| formula | space group | theory | result |
|---|---|---|---|
| TiCo4Pt | F-43m | SevenNet-l3i5 (machine-learned potential) | conventional cell volume 297.7 Å³; number of atoms in the cell 24; volume per atom 12.40 Å³ |
| GeMo2N4 | R3m | r²SCAN | unit-cell volume (hexagonal axes) 460.3 Å³; number of atoms in the cell 42 |
| HfCoNiSi2 | I-4m2 | GGA-PBEsol | unit cell volume 130.8 Å³; number of atoms in the cell 10 |
| cristobalite-like GeSe2 | I-42d | GGA-PBEsol | unit cell volume (12 atoms) 321.9 Å³; volume per atom 26.83 Å³ |
| green phase BaY2CuO5 | - | r2SCAN+U | unit cell volume 493.2 Å³; number of formula units Z 4 |
| BaBSe3 | P21/c | r2SCAN+rVV10 | conventional cell volume (20 atoms) 540.4 Å³ |
| ordered Al0.25Sc0.5In0.25N | P2/m | rev-vdW-DF2 | cell volume V 88.93 Å³; number of atoms in the cell 8 |
| TiN | P6_3/mmc | GGA-PBEsol | cell volume (Z = 4) 76.79 Å³ |
| BaPdZnGa | Cm | GGA-PBEsol | cell volume 190.7 Å³; number of formula units Z 2 |
| ScPdNi4 | F-43m | PET-OMat-S (machine-learned potential) | cell volume (Z = 4) 310.6 Å³; volume per atom 12.94 Å³ |
| Na2H4AlO4Cl | P4/nmm | GGA-PBEsol | unit-cell volume (24 atoms) 281.9 Å³ |
| MgGa2SnN4 | I-42m | HSE | unit cell volume (Z = 2) 200.5 Å³ |
| ZrPt2In | P4_2/mmc | r²SCAN | volume of the unit cell 295.3 Å³; number of formula units Z 4 |
| BiSbO4 | Cmmm | CHGNet 0.3.0 (machine-learned potential) | cell volume 176.4 Å³; number of atoms in the cell 12 |
| Cu2Ta4O11 | P2_1/c | r²SCAN | conventional cell volume (68 atoms) 833.0 Å³ |
| Hf2VO6 | P4_2/mnm | GGA-PBE | volume of the conventional unit cell 214.0 Å³; number of atoms in the cell 18; volume per atom 11.89 Å³ |
| brezinaite (Cr3S4) | C2/m | r²SCAN | conventional cell volume 245.4 Å³; number of atoms in the cell 14; volume per atom 17.53 Å³ |
| Zr3AlN | Cmcm | r2SCAN+rVV10 | unit cell volume (Z = 4) 347.6 Å³ |
| Cs2HfF6 | P-3m1 | r2SCAN0 | unit cell volume 174.5 Å³; number of formula units Z 1; volume per atom 19.39 Å³ |
| Rb3CdPu2O9 | Cm | r²SCAN | cell volume 471.9 Å³; number of atoms in the cell 30 |
| ordered Hf0.5Ti0.5N | P4/mmm | LDA | cell volume V (4 atoms) 40.97 Å³ |
| cubic perovskite CaSnO3 | - | GGA-PBE | unit cell volume (5 atoms) 67.24 Å³ |
| Li3CaCu2 | Cmmm | r²SCAN | cell volume (Z = 2) 214.1 Å³; volume per atom 17.84 Å³ |
| Ac4N2TeSeI2 | Cm | r2SCAN+D3(BJ) | unit cell volume 658.4 Å³; number of formula units Z 2; volume per atom 32.92 Å³ |